First-principles data

crystal, symmetry, system, functional, result
LiAgS, Fddd, -, r2SCAN, electric field gradient (EFG) V_zz at sulfur nuclei -6.34 ×10²¹ V/m²; EFG asymmetry parameter η at the S site 0.36; S quadrupolar coupling constant C_Q (absolute value) 10.6 MHz; maximum sulfur nuclear quadrupole resonance (NQR) frequency 5.43 MHz
potassium iridium hydride K4IrH6, Im-3m, -, r2SCAN, orbital-resolved DOS at E_F for Ir 5d (eV⁻¹ per Ir atom) 0.091; orbital-resolved DOS at E_F for H 1s (eV⁻¹ per H atom) 0.043
intermetallic Sc4PdCuGa2, R-3m, -, r2SCAN, per-atom electron population of the occupied Sc(3d) states 1.8; centre of gravity of the occupied Sc 3d states with respect to the Fermi energy -1.99 eV; per-atom electron population of the occupied Pd(4d) states 9.3; centre of gravity of the occupied Pd 4d states with respect to the Fermi energy -3.53 eV; per-atom electron population of the occupied Cu(3d) states 9.7; centre of gravity of the occupied Cu 3d states with respect to the Fermi energy -3.12 eV
titanium tin sulfide TiSnS4, P2221, -, HSE06, theoretical band-gap energy 2.58 eV
intermetallic Hf3Al2, P42/mnm, -, r2SCAN, NN Al–Al separation 2.59 Å; nearest-neighbour bond length d(Hf–Al) 2.74 Å
Bi1 C1 Ca1 La2, P4/mmm, -, r²SCAN+rVV10, V/N 27.2 Å^3/atom
tetragonal MgF2(110)/trigonal ZrS2(0001), -, -, r²SCAN+rVV10, W_sep 0.23 J/m²; minimum atom–atom distance between film and substrate 2.88 Å; interface dipole potential 0.11 eV
lithium thallium chromium chloride LiTl2CrCl6, P-3m1, -, r²SCAN+U+rVV10, energy above the convex hull 0.0 meV per atom; volumetric mass density 4.76 g cm⁻³; formation energy with SOC -1.443 eV per atom
intermetallic TaVAl2, P4/mmm, -, r2SCAN, unscreened free-carrier plasma energy ħω_p 3.97 eV; smallest principal value of unscreened ħω_p 2.90 eV; lowest bulk plasmon energy 17.12 eV; −ε_1/ε_2 at 633 nm 0.35; solar energy absorption of an opaque layer 38 %; visible light transmittance of a 10 nm film 26 %
As4 Mg2 Si1 Sn1, I-4, -, r²SCAN+rVV10, F_vib including zero-point energy at 50 K 37 meV per atom; F_vib including zero-point energy at 100 K 33 meV per atom; F_vib including zero-point energy at 200 K 16 meV per atom; F_vib including zero-point energy at 298 K -12 meV per atom; F_vib including zero-point energy at 600 K -139 meV per atom; F_vib including zero-point energy at 1000 K -365 meV per atom
intermetallic Sr8CaMg2, C2/m, -, r2SCAN, ρλ product along the least favorable axis 43.4 ×10⁻¹⁶ Ω m²; current spin polarization 5 %
AgZn2AlSe4, I-4, interstitial H, "r²SCAN, against HSE06's band edges", donor depth below E_c 0.66 eV; E_A − E_V 1.42 eV; depth of the defect's deepest level from the nearer band edge 0.66 eV; formation energy of H_i⁺ at the VBM 0.65 eV